monoclinic CaGe3S4 in Pm, #6, (010) plane strained biaxially by +2.4% by rVV10 => lowest optical phonon at the zone centre (negative if imaginary) 37.75 cm⁻¹
orthorhombic Rb2AuI in Cmcm, #63 by CAM-B3LYP => lowest optical phonon at the zone centre (negative if imaginary) 15.59 cm⁻¹
tetragonal Ca3Ga2O6 in I4/mmm, #139, under 6 GPa by PBEsol => lowest optical phonon at the zone centre (negative if imaginary) 89.35 cm⁻¹, mean electronic relative permittivity 4.070, long-wavelength refractive index (mean over directions) 2.017, birefringence (extraordinary less ordinary index) -0.043
rhombohedral TiAs2S6 in R3, #146, (0001) plane strained biaxially by -0.75% by PET-OMAD-S+D3(BJ) (machine-learned potential) => lowest optical phonon at the zone centre (negative if imaginary) 74.56 cm⁻¹
Pb2TeBr2 in R-3m by LDA => lowest optical phonon at the zone centre (negative if imaginary) 44.94 cm⁻¹, mean electronic relative permittivity 9.682, long-wavelength refractive index (mean over directions) 3.111
monoclinic Cs5K3S2Se2 in Cm, #8, uniaxial strain ∥ [100]: +2.4%, transverse dimensions constant by r2SCAN => lowest optical phonon at the zone centre (negative if imaginary) 33.19 cm⁻¹, mean electronic relative permittivity 3.186, long-wavelength refractive index (mean over directions) 1.785
triclinic CsAuS2O8 in P-1, #2 by MACE-MPA-0 (machine-learned potential) => lowest optical phonon at the zone centre (negative if imaginary) 32.72 cm⁻¹
orthorhombic TiTa2C2 in Immm, #71 by HSE06 => lowest optical phonon at the zone centre (negative if imaginary) 164.5 cm⁻¹
L10 FePt by HSE06 => lowest optical phonon at the zone centre (negative if imaginary) 163.2 cm⁻¹
monoclinic ScYSe3 in P2_1/m, #11 by PBEsol => lowest optical phonon at the zone centre (negative if imaginary) 42.76 cm⁻¹
tetragonal CsKGa2Pb2 in P4mm, #99 by SevenNet-0 (machine-learned potential) => lowest optical phonon at the zone centre (negative if imaginary) 25.33 cm⁻¹
tetragonal InGa4PSb4 in I-4, #82 by PBEsol => lowest optical phonon at the zone centre (negative if imaginary) 60.54 cm⁻¹
orthorhombic BaY2S2Se2 in Cccm, #66, lattice fixed to that of BaIn2S2Se2 by r2SCAN => lowest optical phonon at the zone centre (negative if imaginary) -55.21 cm⁻¹, mean electronic relative permittivity 5.053, long-wavelength refractive index (mean over directions) 2.248
orthorhombic SrAgIn in Imm2, #44, (001) plane strained biaxially by -1.5% by PET-OMAD-S (machine-learned potential) => lowest optical phonon at the zone centre (negative if imaginary) 48.56 cm⁻¹
SrPtAs2 in P2/m by HISS => lowest optical phonon at the zone centre (negative if imaginary) 82.91 cm⁻¹
D022 VAl3, (110) plane strained biaxially by -0.5% by MACE-MPA-0 (machine-learned potential) => lowest optical phonon at the zone centre (negative if imaginary) 200.9 cm⁻¹
ilmenite-type ZnSnO3, uniaxial [0001] strain of +1.2% by HSE06 => lowest optical phonon at the zone centre (negative if imaginary) 111.5 cm⁻¹
tetragonal Ga2AlPSb2 in I-4m2, #119, lattice fixed to that of Ga2AlAsSb2 by PET-OMat-S (machine-learned potential) => lowest optical phonon at the zone centre (negative if imaginary) 15.10 cm⁻¹
cubic Ru2Si in Fm-3m, #225 by LDA => lowest optical phonon at the zone centre (negative if imaginary) 194.3 cm⁻¹
tetragonal HfTiZnIn in P4mm, #99 by PET-OMAD-S (machine-learned potential) => lowest optical phonon at the zone centre (negative if imaginary) 95.69 cm⁻¹
Cd3PBrI2 in Pm, +1.5% uniaxial strain along [010] by PBEsol => lowest optical phonon at the zone centre (negative if imaginary) 23.82 cm⁻¹, mean electronic relative permittivity 5.543, long-wavelength refractive index (mean over directions) 2.354
rhombohedral Bi2S2Se in R-3m, #166 by rVV10 => lowest optical phonon at the zone centre (negative if imaginary) 41.48 cm⁻¹
rhombohedral PdNi2Ge4 in R-3m, #166, (0001) plane strained biaxially by +4.5% by PBEsol => lowest optical phonon at the zone centre (negative if imaginary) 53.45 cm⁻¹
monoclinic Au4AgIn in C2/m, #12 by PET-OMAD-S (machine-learned potential) => lowest optical phonon at the zone centre (negative if imaginary) 54.84 cm⁻¹
tetragonal CdTiTa in P4/nmm, #129 by PBEsol => lowest optical phonon at the zone centre (negative if imaginary) 78.97 cm⁻¹, resistivity from phonons at 300 K (in the basal plane) 24.57 μΩ cm, resistivity from phonons at 300 K (along c) 71.13 μΩ cm, electron-phonon coupling constant λ 0.408, electrons' mean free path at 300 K 5.706 nm
cubic Zr3As4 in I-43d, #220 by PBEsol => lowest optical phonon at the zone centre (negative if imaginary) 102.7 cm⁻¹
rhombohedral RbInO2 in R-3m, #166 by r2SCAN => lowest optical phonon at the zone centre (negative if imaginary) 80.32 cm⁻¹, mean lattice thermal conductivity at 300 K 8.400 W/(m K), lattice thermal conductivity across the c axis at 300 K 9.669 W/(m K), lattice thermal conductivity along the c axis at 300 K 5.863 W/(m K), mean lattice thermal conductivity at 300 K with a single isotope of each element 8.475 W/(m K)
orthorhombic ordered Cd0.25Zn0.75O in Amm2, #38 by PBEsol => lowest optical phonon at the zone centre (negative if imaginary) 34.99 cm⁻¹
rhombohedral Sn3SbO4F3 in R3, #146 by PBEsol => lowest optical phonon at the zone centre (negative if imaginary) 50.76 cm⁻¹, mean electronic relative permittivity 4.539, long-wavelength refractive index (mean over directions) 2.131, birefringence (extraordinary less ordinary index) 0.213
PdPtSn4 in P4/mmm by PBEsol => lowest optical phonon at the zone centre (negative if imaginary) 68.02 cm⁻¹, resistivity from phonons at 300 K (in the basal plane) 12.82 μΩ cm, resistivity from phonons at 300 K (along c) 11.39 μΩ cm, electron-phonon coupling constant λ 0.361, electrons' mean free path at 300 K 11.87 nm
monoclinic Al4SiGe3P4 in Cm, #8 by r2SCAN => lowest optical phonon at the zone centre (negative if imaginary) 73.45 cm⁻¹
Y2PdRh in P4/mmm by PBEsol => lowest optical phonon at the zone centre (negative if imaginary) 87.67 cm⁻¹, resistivity from phonons at 300 K (in the basal plane) 11.42 μΩ cm, resistivity from phonons at 300 K (along c) 10.27 μΩ cm, electron-phonon coupling constant λ 0.272, electrons' mean free path at 300 K 11.15 nm